Calculated properties

Formula, Symmetry, Method, Result
KMg2Cd2As3, R-3m, HISS, unit-cell volume (hexagonal axes) 616.9 Å³; number of atoms in the cell 24
KSeO2Cl, P21/m, r²SCAN, unit-cell volume (Z = 2) 224.0 Å³; volume per atom 22.40 Å³